{"compound": "orthorhombic O3PdSr(010)", "space_group": "C2221", "system": "top layer a half-occupied layer of Sr2O2, then 2 O", "method": "r2SCAN meta-GGA", "filled surface states above valence top [eV]": 0.26, "empty surface states below conduction bottom [eV]": 0.21, "tensile surface stress averaged over directions [N/m]": 0.3}